[HSE] La5O9Sc in Cm: unit cell volume = 478.0 Å³, number of formula units Z = 2, volume per atom = 15.93 Å³
[GGA-PBE] Al3BN4 in P-43m: conventional cell volume = 75.09 Å³, number of atoms in the cell = 8
[r²SCAN] Ge2Pt in Cmce: unit cell volume = 419.0 Å³, number of atoms in the cell = 24
[r²SCAN+rVV10] AgBrCl in Cm: volume of the unit cell (6 atoms) = 153.1 Å³, volume per atom = 25.51 Å³